Computed values

With r²SCAN+rVV10, we obtain for triclinic C₁₃H₈Br₂INO (P1̄) a N quadrupolar coupling magnitude of 3.81 MHz, a highest N NQR frequency of 2.87 MHz, a zz component of the I electric-field-gradient tensor in its principal axis system of 107 ×10²¹ V/m², a η of the EFG at I of 0.06, an I quadrupolar coupling magnitude of 1778 MHz and a highest I NQR frequency of 533 MHz.
With DFT-r2SCAN, we obtain for orthorhombic C₂CoLa (Amm2) a Co quadrupolar coupling magnitude of 108 MHz, a highest Co NQR frequency of 22.9 MHz, a zz component of the C electric-field-gradient tensor in its principal axis system of -3.16 ×10²¹ V/m² and a η of the EFG at C of 0.95.
Calculations on monoclinic CaO₈P₂Ru (C2/m) with DFT-r2SCAN yield a Ru quadrupolar coupling magnitude of 190 MHz, a highest Ru NQR frequency of 52.1 MHz, a zz component of the P electric-field-gradient tensor in its principal axis system of -3.12 ×10²¹ V/m² and a η of the EFG at P of 0.25.
With DFT-r2SCAN, we obtain for orthorhombic AuBaLaSi₃ (Fmmm) a La quadrupolar coupling magnitude of 8.09 MHz and a highest La NQR frequency of 1.73 MHz.
Calculations on NH4LuCl4 (C2/c) with r²SCAN+rVV10 yield a Lu quadrupolar coupling magnitude of 739 MHz and a highest Lu NQR frequency of 151 MHz.
Calculations on monoclinic C₈H₅Cl₂NO (P2₁/c) with r²SCAN+rVV10 yield a N quadrupolar coupling magnitude of 3.16 MHz and a highest N NQR frequency of 2.66 MHz.
Calculations on hexagonal Ge₂LaPt₃ (P6₃/mmc) with DFT-r2SCAN yield a Ge quadrupolar coupling magnitude of 21.9 MHz and a highest Ge NQR frequency of 3.65 MHz.
Calculations on Ni8BAs2 (C2/m) with DFT-r2SCAN yield an As quadrupolar coupling magnitude of 26.7 MHz and a highest As NQR frequency of 13.8 MHz.
Calculations on trigonal As₂O₈SrZr (P3̄m1) with DFT-r2SCAN yield a Zr quadrupolar coupling magnitude of 21.6 MHz, a highest Zr NQR frequency of 6.49 MHz, a zz component of the As electric-field-gradient tensor in its principal axis system of -9.33 ×10²¹ V/m², a η of the EFG at As of 0.00, an As quadrupolar coupling magnitude of 70.2 MHz and a highest As NQR frequency of 35.1 MHz.
Calculations on Ca2Pd2Ge (Fdd2) with DFT-r2SCAN yield a Ge quadrupolar coupling magnitude of 14.5 MHz and a highest Ge NQR frequency of 2.31 MHz.
Calculations on CuPdZr2F11 (C2/m) with DFT-r2SCAN yield a Zr quadrupolar coupling magnitude of 36.7 MHz and a highest Zr NQR frequency of 11.0 MHz.
With r²SCAN+U+rVV10, we obtain for trigonal Cl₆NiRbTl (P312) a Cl quadrupolar coupling magnitude of 23.2 MHz and a highest Cl NQR frequency of 12.7 MHz.
Calculations on orthorhombic InPd₅Sc₂ (Pbam) with DFT-r2SCAN yield an In quadrupolar coupling magnitude of 62.5 MHz and a highest In NQR frequency of 9.90 MHz.
With DFT-r2SCAN, we obtain for tetragonal BaGe₂Mn₂ (I4/mmm) a Mn quadrupolar coupling magnitude of 10.6 MHz, a highest Mn NQR frequency of 3.17 MHz, a zz component of the Ge electric-field-gradient tensor in its principal axis system of 14.4 ×10²¹ V/m², a η of the EFG at Ge of 0.00, a Ge quadrupolar coupling magnitude of 68.1 MHz and a highest Ge NQR frequency of 11.4 MHz.
Calculations on Ca2NiCu2 (Immm) with DFT-r2SCAN yield a Ni quadrupolar coupling magnitude of 8.96 MHz, a highest Ni NQR frequency of 4.50 MHz, a zz component of the Cu electric-field-gradient tensor in its principal axis system of 5.07 ×10²¹ V/m², a η of the EFG at Cu of 0.32, a Cu quadrupolar coupling magnitude of 27.0 MHz and a highest Cu NQR frequency of 13.7 MHz.
With r²SCAN+U+rVV10, we obtain for monoclinic CaCl₆CsMn (C2) a Ca quadrupolar coupling magnitude of 1.83 MHz, a highest Ca NQR frequency of 0.372 MHz, a zz component of the Mn electric-field-gradient tensor in its principal axis system of -3.63 ×10²¹ V/m², a η of the EFG at Mn of 0.12, a Mn quadrupolar coupling magnitude of 29.0 MHz and a highest Mn NQR frequency of 8.67 MHz.